Computed values

r²SCAN run on Ti4CuAg (space group P4/mmm) finished: unit cell volume (Z = 1) = 96.84 Å³
CHGNet 0.3.0 (machine-learned potential) run on B1 indium nitride finished: unit cell volume (Z = 4) = 105.6 Å³, volume per atom = 13.20 Å³
r2SCAN+U run on Co₄Cu₃AgO₁₂ (space group Im3̄) finished: unit cell volume = 356.8 Å³, number of atoms in the cell = 40
vdW-DF-cx run on D022 titanium trialuminide (space group I4/mmm) finished: unit cell volume = 126.7 Å³, number of formula units Z = 2
LDA run on aluminum monotelluride (space group C2/m) finished: unit cell volume (4 atoms) = 95.92 Å³, volume per atom = 23.98 Å³
r²SCAN run on NbCu₅O₄ (space group P1) finished: unit cell volume (20 atoms) = 255.8 Å³
GGA-PBEsol run on MgCu4Sn-type Ni₄MgLu finished: unit cell volume = 320.6 Å³, number of atoms in the cell = 24
PBEsol+D3 run on ZnMgSe₂ (space group I4̄2d) finished: unit cell volume (16 atoms) = 378.7 Å³
GGA-PBEsol run on NiFe₅ (space group C2/m) finished: unit cell volume = 132.9 Å³, number of atoms in the cell = 12
r²SCAN run on ReV₂Si (space group Ama2) finished: unit cell volume = 208.0 Å³, number of formula units Z = 4
GGA-PBEsol run on aluminum antimonide finished: unit cell volume = 233.5 Å³, number of atoms in the cell = 8, volume per atom = 29.19 Å³
GGA-PBEsol run on Ta2WGe2 (space group P4/mbm) finished: unit cell volume (Z = 2) = 158.5 Å³
PET-MAD-S 1.6 (machine-learned potential) run on zinc-blende CdSe (space group F-43m) finished: unit cell volume = 230.9 Å³, number of formula units Z = 4, volume per atom = 28.86 Å³
GGA-PBEsol run on NiTiSi₂ (space group P4/nmm) finished: unit cell volume = 104.1 Å³, number of formula units Z = 2
LDA run on Zr6NiBi2 (space group P-62m) finished: unit cell volume (9 atoms) = 188.7 Å³
r2SCAN+rVV10 run on Lu₄Po₃S₄ (space group C2/m) finished: unit cell volume = 584.1 Å³, number of atoms in the cell = 22